{"formula": "Ag2BeS4Si", "sg": "I-4, #82", "case": "(112) face", "xc": "r²SCAN+rVV10", "remark": "from the mean of two faces 0.5 eV apart; a learned potential puts a cut that couldn't be used 0.10 J/m² lower", "CBM depth below vacuum (semi-local functional) [eV]": 3.62, "depth of the valence band maximum below the vacuum level in semilocal DFT [eV]": 6.32}